{"formula": "iron vanadium oxide FeV₂O₆", "sg": "C2/c, No. 15", "xc": "r²SCAN+U", "cell volume (Z = 4) [Å³]": 490.7}
{"formula": "Cd₈Ga₇SbP₈S₈", "sg": "P1, No. 1", "xc": "r²SCANh", "unit cell volume (Z = 1) [Å³]": 735.7}
{"formula": "NiCu", "sg": "Pm-3m", "xc": "PBEsol", "cell volume V [Å³]": 21.69, "number of formula units Z": 1}
{"formula": "cobalt nickel aluminum silicide CoNiAlSi", "sg": "P2₁, No. 4", "xc": "PBE", "unit cell volume [Å³]": 92.56, "number of formula units Z": 2}
{"formula": "lithium molybdenum oxide LiMoO₂", "sg": "P1̄, No. 2", "xc": "HSE06", "volume of the unit cell (Z = 4) [Å³]": 145.3}
{"formula": "YGaCl6", "sg": "R-3", "xc": "HSE06", "unit cell volume (hexagonal axes) [Å³]": 598.4, "number of atoms in the cell": 24, "volume per atom [Å³]": 24.93}
{"formula": "BC8 elemental tin", "xc": "GFN1-xTB (tight binding)", "volume of the conventional unit cell [Å³]": 479.6, "number of atoms in the cell": 16}
{"formula": "Sb₂Te₂Se", "sg": "Cm, No. 8", "xc": "rev-vdW-DF2", "unit-cell volume [Å³]": 619.6, "number of atoms in the cell": 20}
{"formula": "Mn₆GeSi", "sg": "P4/mmm, No. 123", "xc": "r²SCAN", "unit-cell volume (8 atoms) [Å³]": 99.44}
{"formula": "BaSc₂S₄O₁₂", "sg": "P1̄, No. 2", "xc": "r²SCAN", "unit cell volume [Å³]": 282.6, "number of formula units Z": 1, "volume per atom [Å³]": 14.87}
{"formula": "intermetallic HfWAu₈", "sg": "Cmmm, No. 65", "xc": "HSE06", "unit cell volume [Å³]": 351.5, "number of formula units Z": 2}
{"formula": "NbCrW₄CN₅", "sg": "Pm, No. 6", "xc": "PBEsol", "volume of the conventional unit cell (12 atoms) [Å³]": 119.6}
{"formula": "rubidium thallium tin bromide RbTlSn₂Br₆", "sg": "C2/c, No. 15", "xc": "r²SCAN+rVV10", "unit cell volume (Z = 4) [Å³]": 1453}
{"formula": "Fe2TiO5", "sg": "Cmc21", "xc": "r²SCAN+U", "cell volume V (Z = 4) [Å³]": 366.1, "volume per atom [Å³]": 11.44}
{"formula": "Ge5Te6", "sg": "R-3m", "xc": "HSEsol", "cell volume (hexagonal axes, 33 atoms) [Å³]": 869.9}
{"formula": "Zn₄ZrP₂As₂", "sg": "P4/mmm, No. 123", "xc": "LDA", "cell volume V (Z = 1) [Å³]": 167.4}
{"formula": "AgCuP₂S₂", "sg": "P3₁, No. 144", "xc": "r²SCAN", "unit cell volume (Z = 3) [Å³]": 339.3}
{"formula": "barium lithium silver phosphide Ba₄Li₃AgP₄", "sg": "Imm2, No. 44", "xc": "r²SCAN", "unit-cell volume (Z = 2) [Å³]": 618.8, "volume per atom [Å³]": 25.78}
{"formula": "rhombohedral Th2Fe7", "sg": "R-3m", "xc": "r²SCAN", "conventional cell volume (hexagonal axes, 54 atoms) [Å³]": 862.9}
{"formula": "matlockite-type strontium bromide fluoride", "xc": "r²SCAN+rVV10", "cell volume [Å³]": 128.8, "number of atoms in the cell": 6}
{"formula": "strontium tantalum oxide Sr₃Ta₅O₁₅", "sg": "P4/mbm, No. 127", "xc": "r²SCAN", "cell volume (Z = 2) [Å³]": 613.2, "volume per atom [Å³]": 13.33}
{"formula": "aluminum niobium carbide AlNbC₂", "sg": "P6̄m2, No. 187", "xc": "PBEsol+SOC", "unit cell volume [Å³]": 42.74, "number of formula units Z": 1}
{"formula": "ε-molybdic anhydride", "xc": "vdW-DF-cx", "volume of the conventional unit cell [Å³]": 103.6, "number of atoms in the cell": 8, "volume per atom [Å³]": 12.95}
{"formula": "PbGe₄Se₃Te₂", "sg": "R3m, No. 160", "xc": "optB88-vdW", "volume of the unit cell (hexagonal axes, 30 atoms) [Å³]": 839.0, "volume per atom [Å³]": 27.97}